P-3m1 ZrTe2(0001) on P-3m1 CaZn2P2(0001) by r2SCAN+rVV10 (remark: this method failed a lab check: work of separation) -> work of separation 0.594 J/m²